At the r2SCAN+rVV10 level, Fe1 Te3 V1 (P21/m, monoclinic) shows a bulk modulus K of 27 GPa.

According to r2SCAN, CuRhSiS4 (Imma) has a me* of 0.54 mₑ.

At the r2SCAN+U+rVV10 level, Br6 Mn1 Zr1 (P-31c, trigonal) shows a volume of 30.0 Å³ per atom.

According to r2SCAN+rVV10, Ga2 S1 Se2 (Imm2, orthorhombic) (at 600 kelvin) has a force from third-order IFCs as % of that from second-order IFCs at classical thermal displacements of 25, a 4ph percentage of the scattering rate of heat-carrying modes of 21 and a tunnelling contribution as a percentage of thermal conductivity of 2.

According to r2SCAN+U, Fe2F5·2H2O (C2/c, monoclinic) has an energy separation to the next valence band of the same spin of 1.64 eV.

According to r2SCAN, Al5AsTeSe3 (Imm2) has a DOS within ~0.4 eV of EF of 0.324 states/eV per atom, a G_Hill of 15.90 GPa, an aggregate Young's modulus Y (VRH) of 43.60 GPa, a highest Γ-point phonon frequency of the simulation cell of 269.7 1/cm, a Hill-averaged Poisson ratio of 0.371 and a longitudinal sound speed in the polycrystalline material of 4.125 km/s.

At the r2SCAN with HSE06 band edges level, a N substitutional on O in moskvinite-(Y) (KNa2YSi6O15) (Wyckoff site 8h, x = 0, y = 0.12, z = 0.41, growth conditions giving the lowest defect formation energy) (remark: further charges may be stable) shows a formation energy at the VBM for charge state 0 of 2.26 eV and a formation energy at the VBM for charge state -1 of 5.11 eV.

At the PBEsol+U level, layered lithium cobalt oxide (R-3m, rhombohedral) ([1-100] axis strained uniaxially by +1.2%) shows a strain-induced change in total energy of 1.078 meV atom⁻¹ and a σ (uniaxial, tension positive) of 4.045 GPa.